{"formula": "La2AlGe3", "sg": "Imm2, no. 44", "xc": "r²SCAN", "resistivity–mean free path product along the worst axis [×10⁻¹⁶ Ω m²]": 29.2}